Simulation summary

At the r2SCAN+rVV10 level, the TaNi2(001) [I4/mmm]/aluminum fluoride (01-12) [R-3c] interface (remark: this method failed a lab check: work of separation) shows an interfacial work of separation of 0.59 J/m^2.